We ran r2SCAN meta-GGA on B1 O3 Sc1 [C2/c] and found that its density ρ is 3.64 g cm⁻³, its ΔE vs. competing phases is 24 meV per atom and its cohesive energy is 7.00 eV per atom. Experiment gives B1 O3 Sc1 (calcite type, R-3c) a density of 3.45 g/cm³.

We ran r2SCAN meta-GGA on B2 Hf2 Mo1 [Immm] and found that its EFG Vzz (Hf) is -7.11 ×10²¹ V/m², its hafnium electric field gradient (EFG) asymmetry parameter is 0.06, its magnitude of CQ(Hf) is 579 MHz, its highest Hf NQR frequency is 124 MHz, its EFG Vzz (Mo) is -14.9 ×10²¹ V/m² and its molybdenum electric field gradient (EFG) asymmetry parameter is 0.87.